We ran r2SCAN on rocksalt scandium monoselenide in Fm-3m, No. 225 and found that its α²F-weighted log-average phonon energy from r2SCAN is 8.0 meV, its intrinsic London penetration depth calculated with r²SCAN is 51 nm, its r2SCAN superconducting coherence length in the clean limit is 31 nm and its relative spread of the superconducting gap Δk across the Fermi surface in r2SCAN is 62 %.